Computed values

At the DFT (PBE) level, La2Ag4InGa (space group R-3m) shows a conventional cell volume (hexagonal axes) of 560.7 Å³ and a number of formula units Z of 3. At the DFT (PBEsol) level, ordered Hg0.75Zn0.25Te (space group I-42m) shows a conventional cell volume (16 atoms) of 522.9 Å³. According to DFT (r2SCAN), CoRh2Zn (space group P4/mmm) has a conventional cell volume of 52.68 Å³, a number of atoms in the cell of 4 and a volume per atom of 13.17 Å³. According to r2SCAN+rVV10, PdTh2Se4 (space group Fdd2) has a conventional cell volume of 1424 Å³ and a number of atoms in the cell of 56. According to DFT-LDA, Ga2Al3As5 (space group C2) has a conventional cell volume of 445.6 Å³ and a number of formula units Z of 2. At the HSEsol level, Sr2CuZn (space group R3m) shows a conventional cell volume (hexagonal axes) of 391.1 Å³ and a number of formula units Z of 3. At the DFT (r2SCAN) level, Zr3Cu3GeSi2 (space group Fmmm) shows a conventional cell volume (Z = 8) of 1140 Å³. At the DFT (r2SCAN) level, Sc3AsO7 (space group C222_1) shows a conventional cell volume (44 atoms) of 468.2 Å³ and a volume per atom of 10.64 Å³. At the DFT (PBEsol) level, Co3NiTi2 (space group Amm2) shows a conventional cell volume of 139.5 Å³, a number of atoms in the cell of 12 and a volume per atom of 11.63 Å³. At the DFT (r2SCAN) level, V12MoAl3 (space group Pmmm) shows a conventional cell volume (Z = 1) of 219.8 Å³. At the DFT (r2SCAN) level, SrFeSi (space group P4/nmm) shows a conventional cell volume of 131.1 Å³ and a number of formula units Z of 2. According to DFT (r2SCAN), Mg2Zn3S3Se2 (space group R3m) has a conventional cell volume (hexagonal axes) of 662.6 Å³ and a number of atoms in the cell of 30. According to DFT (PBE), chalcostibite-type copper antimony diselenide has a conventional cell volume of 393.2 Å³, a number of atoms in the cell of 16 and a volume per atom of 24.57 Å³. At the SCAN level, V2W3C2N3 (space group P-6m2) shows a conventional cell volume of 96.81 Å³ and a number of formula units Z of 1. At the PET-OMAD-S (machine-learned potential) level, Y2PdRh (space group P4/mmm) shows a conventional cell volume (4 atoms) of 80.15 Å³. At the DFT (r2SCAN) level, LaAl2Sn2 (space group Fmmm) shows a conventional cell volume (Z = 4) of 505.6 Å³ and a volume per atom of 25.28 Å³. At the DFT (PBEsol) level, InAl2As3 (space group Pmn2_1) shows a conventional cell volume (Z = 2) of 294.5 Å³. At the HISS level, BaSrAgGe (space group R3m) shows a conventional cell volume (hexagonal axes, 12 atoms) of 483.0 Å³. At the DFT (r2SCAN) level, K4CaF6 (space group R-3c) shows a conventional cell volume (hexagonal axes) of 1178 Å³, a number of formula units Z of 6 and a volume per atom of 17.85 Å³. At the hybrid DFT (HSE06) level, Ir2ZnAl (space group P4/mmm) shows a conventional cell volume of 53.67 Å³ and a number of atoms in the cell of 4. According to hybrid DFT (HSE06), CaAl3BO7 (space group P-1) has a conventional cell volume of 273.8 Å³, a number of atoms in the cell of 24 and a volume per atom of 11.41 Å³. According to DFT (r2SCAN), ZrSn3S8 (space group R-3m) has a conventional cell volume (hexagonal axes, Z = 3) of 858.1 Å³. At the MACE-MPA-0 (machine-learned potential) level, Ru2NiCuAl2 (space group P4mm) shows a conventional cell volume of 154.9 Å³, a number of atoms in the cell of 12 and a volume per atom of 12.91 Å³. According to DFT (r2SCAN), AgCr5S8 (space group P2_1/m) has a conventional cell volume of 511.0 Å³ and a number of atoms in the cell of 28. According to MACE-MPA-0 (machine-learned potential), B2 MnRh has a conventional cell volume of 28.30 Å³ and a number of atoms in the cell of 2. At the DFT (PBEsol) level, Pd2Cd (space group C2/m) shows a conventional cell volume (12 atoms) of 189.8 Å³. At the DFT (PBEsol) level, NiAgTe (space group F-43m) shows a conventional cell volume of 220.3 Å³ and a number of formula units Z of 4. According to PET-MAD-S 1.6 (machine-learned potential), Mg2HgZnSe4 (space group R3m) has a conventional cell volume (hexagonal axes) of 630.4 Å³ and a number of atoms in the cell of 24. At the DFT (r2SCAN) level, TiRhGa (space group P6_3/mmc) shows a conventional cell volume of 86.98 Å³ and a number of formula units Z of 2. At the DFT (PBEsol) level, CuCdAs (space group P6_3mc) shows a conventional cell volume (6 atoms) of 122.0 Å³. At the DFT (PBE) level, BaPb (space group Cmcm) shows a conventional cell volume of 352.7 Å³ and a number of atoms in the cell of 8. According to PET-OMat-S (machine-learned potential), Pb2GaNbO6 (space group P4/mmm) has a conventional cell volume of 131.4 Å³ and a number of formula units Z of 1.